Computed values

compound, space group, theory, result
tetragonal KRu2Ge2, #139, r²SCAN, conventional cell volume (Z = 2) 202.4 Å³; volume per atom 20.24 Å³
orthorhombic Fe2Pt3, #43, r²SCAN, cell volume 578.4 Å³; number of atoms in the cell 40